First-principles data

MnCaRbCl6 (C2) by r2SCAN+U+rVV10 => distance to the convex hull 67 meV per atom, density ρ 2.40 g/cm³
ZrCe3K3S8 (R-3m) by r2SCAN+rVV10 => distance to the convex hull 24 meV per atom, cohesion energy 5.16 eV per atom, density ρ 3.43 g/cm³
C14H18N4O4 (P21/c) by r2SCAN+rVV10 => distance to the convex hull 159 meV per atom, cohesion energy 4.81 eV per atom, density ρ 1.52 g/cm³
Be2ZnBaO4 (P-62c) by DFT (r2SCAN) => distance to the convex hull 41 meV per atom, cohesion energy 5.39 eV per atom, density ρ 4.90 g/cm³
NH4La(C2O4)2 (P21/c) by r2SCAN+rVV10 => distance to the convex hull 50 meV per atom, cohesion energy 5.47 eV per atom, density ρ 2.94 g/cm³
CeNa2K2O4 (C2/m) by DFT (r2SCAN) => distance to the convex hull 8 meV per atom, cohesion energy 4.34 eV per atom, density ρ 3.40 g/cm³
AcLa2Rb3Se6 (C2/m) by r2SCAN+rVV10 => distance to the convex hull 2 meV per atom, cohesion energy 4.67 eV per atom, density ρ 4.97 g/cm³, DFT+SOC formation energy -2.086 eV per atom
C15H14F2O3S (P-1) by r2SCAN+rVV10 => distance to the convex hull 230 meV per atom, cohesion energy 4.93 eV per atom, density ρ 1.62 g/cm³
Sc2Tl3SbS6 (C2/m) by DFT (r2SCAN) => distance to the convex hull 15 meV per atom, cohesion energy 4.07 eV per atom, density ρ 5.82 g/cm³, DFT+SOC formation energy -1.148 eV per atom
Bi2GaCs3 (Ibam) by r2SCAN+rVV10 => distance to the convex hull 38 meV per atom, cohesion energy 2.22 eV per atom, density ρ 5.32 g/cm³, DFT+SOC formation energy -0.477 eV per atom
MgTl2O4 (Imma) by DFT (r2SCAN) => distance to the convex hull 33 meV per atom, cohesion energy 3.84 eV per atom, density ρ 8.60 g/cm³, DFT+SOC formation energy -1.353 eV per atom
Ni2AgK3F9 (C2/m) by r2SCAN+U => distance to the convex hull 15 meV per atom, density ρ 4.07 g/cm³
PdCs2Cl4 (P4/mmm) by r2SCAN+rVV10 => distance to the convex hull 8 meV per atom, cohesion energy 3.30 eV per atom, density ρ 3.39 g/cm³ [observed: density 3.39 g/cm³ (tetragonal)]
apatite-type La3Ba2Si3O12F by DFT (r2SCAN) => distance to the convex hull 0.0 meV per atom, cohesion energy 6.63 eV per atom, density ρ 5.18 g/cm³
PtCeSb (F-43m) by r2SCAN+rVV10 => distance to the convex hull 14 meV per atom, cohesion energy 5.64 eV per atom, density ρ 9.96 g/cm³, DFT+SOC formation energy -1.197 eV per atom
Si2H6Se (P4_32_12) by r2SCAN+rVV10 => distance to the convex hull 0.0 meV per atom, cohesion energy 3.02 eV per atom, density ρ 1.85 g/cm³
RhBO3 (R-3c) by DFT (r2SCAN) => distance to the convex hull 0.0 meV per atom, cohesion energy 5.79 eV per atom, density ρ 5.96 g/cm³
monazite-type NdAsO4 by DFT (r2SCAN) (remark: 4f levels left out) => distance to the convex hull 9 meV per atom, density ρ 5.89 g/cm³
Dy2LaRb3Te6 (C2/m) by r2SCAN+rVV10 (remark: 4f levels left out) => distance to the convex hull 4 meV per atom, density ρ 5.43 g/cm³
CaMnO4B (Pnma) by r2SCAN+U => distance to the convex hull 0.0 meV per atom, density ρ 3.69 g/cm³
V5Sr3O12 (I4_1/acd) by r2SCAN+U => distance to the convex hull 32 meV per atom, density ρ 4.57 g/cm³
LiOH (P4/nmm) by r2SCAN+rVV10 => distance to the convex hull 7 meV per atom, cohesion energy 3.93 eV per atom, density ρ 1.56 g/cm³ [observed: cohesive energy 1111.1 kJ/mol, or 3.8387 eV per atom (298.15 K, atomisation enthalpy at 298 K), density 1.5 g/cm³ (298 K)]
Na2EuCO3F3 (Pbca) by DFT (r2SCAN) => distance to the convex hull 0.0 meV per atom, cohesion energy 5.07 eV per atom, density ρ 4.19 g/cm³
CaO2 (Immm) by DFT (r2SCAN) => distance to the convex hull 21 meV per atom, cohesion energy 4.73 eV per atom, density ρ 3.14 g/cm³ [observed: CaO2 (I4/mmm): density 3.23 g/cm³]